DFT results

tantalum diphosphide in No. 71 was studied in r²SCAN+rVV10, where its calculated E_gap equals 0.00 eV.
C8H8Cl2N4 in No. 2 was studied in r²SCAN+rVV10, where its first-order pressure coefficient of the electronic gap equals -140 meV/GPa, its calculated volume deformation potential of the band gap aV equals 1.77 eV, its calculated derivative of the smallest direct gap with respect to ln V equals 1.77 eV and its K equals 12.6 GPa.
MgSc2C in R-3m was studied in HSE06, where its softest optical mode frequency at q = 0 (negative if unstable) equals 98.11 cm⁻¹.
Within r2SCAN, LaPu2H8 in Immm is found to have a calculated E_gap of 0.00 eV.
Within r2SCAN, the (110) surface of TiNi4Ga3 in Im-3m (remark: on the TiNi2Ga side of (110), with the saddle 0.69 eV below the gas) is found to have a DFT-r2SCAN reaction barrier for H2O dissociation starting from the free molecule and clean surface of 0.00 eV.
A V_Te center in Li8N2Te in No. 109 was studied in r²SCAN with HSE06 band edges, where its zero-phonon line for electron capture in charge state +1 equals 1.76 eV, its lattice relaxation energy for electron capture by the +1 charge state equals 0.42 eV, its mean energy of the phonons coupled to electron capture by a center of charge +1 equals 57 meV, its lower limit of the Huang-Rhys parameter for electron capture at q = +1 equals 7.4, its classical electron capture barrier for charge state +1 equals 1.08 eV and its peak photon energy emitted if electron capture by the +1 charge state is radiative equals 1.34 eV.
Within r2SCAN, EuGeRuO6 in P312 is found to have an energy separation to the next valence band of the same spin of 0.01 eV.
BaGaAlSe4 in No. 125 was studied in r²SCAN+rVV10 and r²SCAN, where its average LO phonon energy equals 25 meV.